{"compound": "tetragonal ordered PbSe0.5Te0.5", "space_group": "I41/amd", "method": "PET-MAD-S 1.6 (machine-learned potential)", "heat of formation [eV per atom]": -0.58}
{"compound": "orthorhombic Ga6Ni5Ru", "space_group": "Cmmm", "method": "r2SCAN", "N(EF) [per eV per atom]": 0.44}
{"compound": "triclinic C14H17N5", "space_group": "P-1", "method": "r2SCAN+rVV10", "effective electron mass along a direction 18° from [010] [m_0]": 1.3, "me* (21° from [100]) [m_0]": 2.0, "electron effective mass at 13° from the normal to the ab plane [m_0]": 6.2}
{"compound": "tetragonal ordered InP0.8Sb0.2", "space_group": "I-4", "method": "HSE06", "heat of formation [eV per atom]": -0.29}